* monoclinic Li2ZrO3 in C2/c: r2SCAN meta-GGA shear modulus 59.0 GPa, Young's modulus 150 GPa, Poisson ratio 0.27, density 4.19 g/cm³, hydrostatic bulk modulus 95.3 GPa, universal anisotropy index 2.4; vs expt.: density 4150 kg/m³ (298 K, theoretical density)
* Fe-Co-Al compound FeCo2Al3 in No. 123: r2SCAN meta-GGA shear modulus 115 GPa, Young's modulus 279 GPa, Poisson ratio 0.21, density 5.99 g/cm³, hydrostatic bulk modulus 158 GPa, universal anisotropy index 0.28
* WB in Cmcm: r2SCAN meta-GGA shear modulus 169 GPa, Young's modulus 437 GPa; vs expt.: WB (β, orthorhombic Bf CrB-type, Cmcm): Young's modulus 608 GPa
* PdPtAuB in R3m: r2SCAN meta-GGA shear modulus 40.8 GPa, Young's modulus 113 GPa, Poisson ratio 0.39, density 14.7 g/cm³, hydrostatic bulk modulus 165 GPa, universal anisotropy index 0.60
* YMoO3 in Pnma: r2SCAN+U shear modulus 71 GPa, Young's modulus 190 GPa
* Mo2KSbO8 in No. 2: r2SCAN meta-GGA shear modulus 19.0 GPa, Young's modulus 46.7 GPa, Poisson ratio 0.23, density 4.29 g/cm³, hydrostatic bulk modulus 21.0 GPa, universal anisotropy index 2.8
* Eu2AgSi3 in Fddd: r2SCAN meta-GGA shear modulus 49.3 GPa, Young's modulus 119 GPa, Poisson ratio 0.20, density 6.17 g/cm³, hydrostatic bulk modulus 62.9 GPa, universal anisotropy index 0.43
* Fe2Ba3TeO9 in No. 186: r2SCAN+U shear modulus 58.3 GPa, Young's modulus 151 GPa, Poisson ratio 0.29, density 6.40 g/cm³, hydrostatic bulk modulus 122 GPa, universal anisotropy index 0.38
* Rh-Pd compound RhPd2 in No. 139: r2SCAN meta-GGA shear modulus 89.1 GPa, Young's modulus 233 GPa, Poisson ratio 0.31, density 11.9 g/cm³, hydrostatic bulk modulus 200 GPa, universal anisotropy index 0.52
* LaP3O9·3H2O in No. 174: r2SCAN+rVV10 shear modulus 28 GPa, Young's modulus 70 GPa
* V6AlP in Pm-3: r2SCAN meta-GGA shear modulus 86.8 GPa, Young's modulus 227 GPa, Poisson ratio 0.30, density 5.84 g/cm³, hydrostatic bulk modulus 193 GPa, universal anisotropy index 0.12
* Fe-Rh-Pt compound Fe3Rh3Pt2 in No. 47: r2SCAN meta-GGA shear modulus 105 GPa, Young's modulus 273 GPa, Poisson ratio 0.30, density 13.1 g/cm³, hydrostatic bulk modulus 228 GPa, universal anisotropy index 0.64
* Ba-Sc-Ir-Al compound Ba2Sc8Ir5Al3 in No. 139: DFT (PBEsol) shear modulus 19 GPa, Young's modulus 48 GPa
* Cu2GeTe2Se in No. 36: r2SCAN+rVV10 shear modulus 26 GPa, Young's modulus 68 GPa
* ordered CoSb0.25As0.75 in No. 6: r2SCAN meta-GGA shear modulus 70.8 GPa, Young's modulus 177 GPa, Poisson ratio 0.25, density 8.42 g/cm³, hydrostatic bulk modulus 113 GPa, universal anisotropy index 0.41
* MnTaO2N in Cc: r2SCAN+rVV10 shear modulus 86 GPa, Young's modulus 224 GPa
* Ti-Fe-Zn compound Ti3Fe2Zn in No. 123: r2SCAN meta-GGA shear modulus 67.9 GPa, Young's modulus 171 GPa, Poisson ratio 0.26, density 6.32 g/cm³, hydrostatic bulk modulus 119 GPa, universal anisotropy index 0.03
* indium tin oxide InSnO3 in No. 162: r2SCAN meta-GGA shear modulus 33 GPa, Young's modulus 89 GPa
* PrCsP4O12 in No. 4: r2SCAN meta-GGA shear modulus 27.7 GPa, Young's modulus 69.9 GPa, Poisson ratio 0.26, density 3.35 g/cm³, hydrostatic bulk modulus 48.3 GPa, universal anisotropy index 0.24
* copper indium telluride Cu3InTe4 in No. 115: r2SCAN+rVV10 shear modulus 14 GPa, Young's modulus 40 GPa
* strontium hafnium tantalum oxide Sr2HfTaO6 in No. 225: r2SCAN meta-GGA shear modulus 90.6 GPa, Young's modulus 234 GPa, Poisson ratio 0.29, density 7.75 g/cm³, hydrostatic bulk modulus 186 GPa, universal anisotropy index 0.90
* Ba-Cu-Zn compound BaCuZn in No. 187: r2SCAN meta-GGA shear modulus 8.2 GPa, Young's modulus 22.8 GPa, Poisson ratio 0.39, density 5.59 g/cm³, hydrostatic bulk modulus 35.3 GPa, universal anisotropy index 0.46
* K4SiS4 in P42/nmc: r2SCAN+rVV10 shear modulus 11.0 GPa, Young's modulus 28.9 GPa, Poisson ratio 0.31, density 2.08 g/cm³, hydrostatic bulk modulus 25.7 GPa, universal anisotropy index 1.1
* strontium indium aluminum oxide Sr3InAlO6 in No. 167: r2SCAN meta-GGA shear modulus 72.2 GPa, Young's modulus 181 GPa, Poisson ratio 0.26, density 5.59 g/cm³, hydrostatic bulk modulus 122 GPa, universal anisotropy index 0.47